Simulation summary

r²SCAN predicts that HfV6Ga6 intermetallic (Immm) has a Hf 5d partial density of states at the Fermi level per eV per Hf atom of 0.53, a V 3d partial density of states at the Fermi level per eV per V atom of 0.80, a Ga 4s partial density of states at the Fermi level per eV per Ga atom of 0.021 and a Ga 4p partial density of states at the Fermi level per eV per Ga atom of 0.23.
r²SCAN gives Sc3TiRh4 intermetallic (P4/mmm) a Sc 3d partial density of states at the Fermi level per eV per Sc atom of 0.35, a Ti 3d partial density of states at the Fermi level per eV per Ti atom of 1.47 and a Rh 4d partial density of states at the Fermi level per eV per Rh atom of 0.48.
r²SCAN predicts that La4RhZn (F-43m) has a La 5d partial density of states at the Fermi level per eV per La atom of 0.84, a La 4f partial density of states at the Fermi level per eV per La atom of 0.080, a Rh 4d partial density of states at the Fermi level per eV per Rh atom of 0.21 and a Zn 3d partial density of states at the Fermi level per eV per Zn atom of 0.007.
r²SCAN gives LaPd2 (Cmcm) a La 5d partial density of states at the Fermi level per eV per La atom of 0.61, a La 4f partial density of states at the Fermi level per eV per La atom of 0.050 and a Pd 4d partial density of states at the Fermi level per eV per Pd atom of 0.12.
r²SCAN predicts that molybdenum aluminum germanide (Mo2AlGe3) (P1) has a Mo 4d partial density of states at the Fermi level per eV per Mo atom of 0.78, an Al 3p partial density of states at the Fermi level per eV per Al atom of 0.043, a Ge 4s partial density of states at the Fermi level per eV per Ge atom of 0.010 and a Ge 4p partial density of states at the Fermi level per eV per Ge atom of 0.046.
r²SCAN gives Sc2Pt2GaAl3 intermetallic (Cm) a Sc 3d partial density of states at the Fermi level per eV per Sc atom of 0.66, a Pt 5d partial density of states at the Fermi level per eV per Pt atom of 0.14, a Ga 4s partial density of states at the Fermi level per eV per Ga atom of 0.019, a Ga 4p partial density of states at the Fermi level per eV per Ga atom of 0.24 and an Al 3p partial density of states at the Fermi level per eV per Al atom of 0.24.
r²SCAN predicts that Fe6GeSi (P4/mmm) has a Fe 3d partial density of states at the Fermi level per eV per Fe atom of 0.36, a Ge 4s partial density of states at the Fermi level per eV per Ge atom of 0.040, a Ge 4p partial density of states at the Fermi level per eV per Ge atom of 0.31 and a Si 3p partial density of states at the Fermi level per eV per Si atom of 0.30.
r²SCAN gives scandium aluminum germanide (Sc2Al3Ge) (R-3m) a Sc 3d partial density of states at the Fermi level per eV per Sc atom of 0.59, an Al 3p partial density of states at the Fermi level per eV per Al atom of 0.055, a Ge 4s partial density of states at the Fermi level per eV per Ge atom of 0.027 and a Ge 4p partial density of states at the Fermi level per eV per Ge atom of 0.097.
r²SCAN gives Y8BSe4S3 (R-3m) an Y 4d partial density of states at the Fermi level per eV per Y atom of 0.47, a B 2p partial density of states at the Fermi level per eV per B atom of 0.079, a Se 4p partial density of states at the Fermi level per eV per Se atom of 0.061 and a S 3p partial density of states at the Fermi level per eV per S atom of 0.042.
r²SCAN predicts that Ni3Zn2Al (P4/mmm) has a Ni 3d partial density of states at the Fermi level per eV per Ni atom of 0.57, a Zn 3d partial density of states at the Fermi level per eV per Zn atom of 0.010 and an Al 3p partial density of states at the Fermi level per eV per Al atom of 0.27.
r²SCAN+rVV10 gives lanthanum manganese antimonide (La6MnSb15) (Imm2) a La 5d partial density of states at the Fermi level per eV per La atom of 0.15, a La 4f partial density of states at the Fermi level per eV per La atom of 0.052, a Mn 3d partial density of states at the Fermi level per eV per Mn atom of 0.34, a Sb 5s partial density of states at the Fermi level per eV per Sb atom of 0.037 and a Sb 5p partial density of states at the Fermi level per eV per Sb atom of 0.27.
r²SCAN predicts that CaMgZn (Pnma) has a Ca 3d partial density of states at the Fermi level per eV per Ca atom of 0.61 and a Zn 3d partial density of states at the Fermi level per eV per Zn atom of 0.004.
r²SCAN+rVV10 predicts that manganese indium aluminum selenide (MnIn2AlSe6) (C2/c) has a Mn 3d partial density of states at the Fermi level per eV per Mn atom of 0.17, an In 5s partial density of states at the Fermi level per eV per In atom of 0.006, an In 5p partial density of states at the Fermi level per eV per In atom of 0.012, an Al 3p partial density of states at the Fermi level per eV per Al atom of 0.006 and a Se 4p partial density of states at the Fermi level per eV per Se atom of 0.10.
r²SCAN gives Mg2Pt9Zn (P4/mmm) a Pt 5d partial density of states at the Fermi level per eV per Pt atom of 0.91 and a Zn 3d partial density of states at the Fermi level per eV per Zn atom of 0.023.
r²SCAN predicts that Nb5Ru6Al intermetallic (Immm) has a Nb 4d partial density of states at the Fermi level per eV per Nb atom of 0.92, a Ru 4d partial density of states at the Fermi level per eV per Ru atom of 0.61 and an Al 3p partial density of states at the Fermi level per eV per Al atom of 0.17.
r²SCAN predicts that CeYPt2 intermetallic (Amm2) has a Ce 5d partial density of states at the Fermi level per eV per Ce atom of 0.70, a Ce 4f partial density of states at the Fermi level per eV per Ce atom of 1.38, an Y 4d partial density of states at the Fermi level per eV per Y atom of 0.71 and a Pt 5d partial density of states at the Fermi level per eV per Pt atom of 0.12.